[r2SCAN] MgMn2Rh3O8 [R-3m, No. 166]: volume of the conventional unit cell (hexagonal axes, Z = 3) = 466.6 Å³, volume per atom = 11.11 Å³
[PBE+D3(BJ)] LiPO2H2 [C2/m, No. 12]: cell volume (Z = 4) = 288.0 Å³, volume per atom = 12.00 Å³
[PBEsol] Mg6GaSn [Amm2, No. 38]: unit cell volume (Z = 2) = 344.9 Å³, volume per atom = 21.56 Å³
[PET-OMAD-S (machine-learned potential)] Cu2ZnCl4 [P-42m, No. 111]: unit cell volume (7 atoms) = 145.6 Å³, volume per atom = 20.80 Å³
[r2SCAN+rVV10] Mn2VTe5 [C2/m]: unit-cell volume = 843.8 Å³, number of formula units Z = 4
[r2SCAN+rVV10] CeBiSe2F2 [R-3m]: unit cell volume (hexagonal axes, Z = 3) = 422.5 Å³
[MACE-MPA-0 (machine-learned potential)] Ba4SrO5 [I4/m, No. 87]: unit cell volume = 419.8 Å³, number of formula units Z = 2
[rev-vdW-DF2] Bi4Sb2Se9 [P-1]: unit-cell volume = 427.0 Å³, number of formula units Z = 1, volume per atom = 28.47 Å³
[HSEsol] BaZn2Si [R3m, No. 160]: cell volume (hexagonal axes, Z = 3) = 282.0 Å³
[PBEsol] Mg3Zn3S2Se2Te2 [P1]: unit cell volume = 298.7 Å³, number of formula units Z = 1
[r2SCAN+rVV10] Hg2In4P5Se [Cm, No. 8]: cell volume V = 620.4 Å³, number of formula units Z = 2, volume per atom = 25.85 Å³
[HISS] Au2TiAl [P4/mmm, No. 123]: unit cell volume = 66.55 Å³, number of atoms in the cell = 4
[SevenNet-0 (machine-learned potential)] Zn4Sn2SiGeN8 [P1, No. 1]: conventional cell volume = 201.0 Å³, number of formula units Z = 1, volume per atom = 12.56 Å³
[PBEsol] CGe [C2/m, No. 12]: unit-cell volume (16 atoms) = 192.7 Å³, volume per atom = 12.04 Å³
[r2SCAN+D3(BJ)] MgPtO3 [P6_322, No. 182]: unit cell volume (10 atoms) = 112.9 Å³
[PET-OMat-S (machine-learned potential)] ordered TiSi0.5Ge1.5 [C2, No. 5]: conventional cell volume (12 atoms) = 188.0 Å³, volume per atom = 15.67 Å³
[MACE-MPA-0 (machine-learned potential)] Y2InPb5 [I4/mmm, No. 139]: unit cell volume = 456.4 Å³, number of formula units Z = 2
[r2SCAN+rVV10] K2ZrS3 [Cmc2_1, No. 36]: unit cell volume = 683.5 Å³, number of formula units Z = 4
[r2SCAN] MgAl2Ge2 [P-3m1]: unit cell volume = 98.30 Å³, number of atoms in the cell = 5
[HSE12s] elemental bismuth-I: unit-cell volume (hexagonal axes) = 215.8 Å³, number of atoms in the cell = 6, volume per atom = 35.97 Å³
[r2SCAN] YMn6GaGe5 [P-6m2]: volume of the conventional unit cell = 199.0 Å³, number of atoms in the cell = 13
[HSE06] ordered Sn0.125Ge0.125Si0.75 [P-42m, No. 111]: unit cell volume (8 atoms) = 175.7 Å³
[r2SCAN] Al2GeSiO7 [Cm, No. 8]: unit-cell volume = 229.4 Å³, number of formula units Z = 2, volume per atom = 10.43 Å³
[r2SCAN+rVV10] Ba6Bi3O2 [I4/mmm]: unit cell volume = 799.5 Å³, number of formula units Z = 2